Simulation summary

Calculations on a-Ge11Sb43Te21Se25 with r2SCAN meta-GGA (remark: a learned potential made the glass) yield a static dielectric constant of 34.042. Calculations on a-Si0.57Mg0.43O1.01N0.373 with r2SCAN meta-GGA (remark: a learned potential made the glass) yield a static dielectric constant of 8.190. With r2SCAN meta-GGA, we obtain for amorphous Si88Ge7B5 oxide (remark: a learned potential made the glass) a static dielectric constant of 4.059. Calculations on amorphous Si54Al26K20 oxide with r2SCAN meta-GGA (remark: a learned potential made the glass) yield a static dielectric constant of 5.885.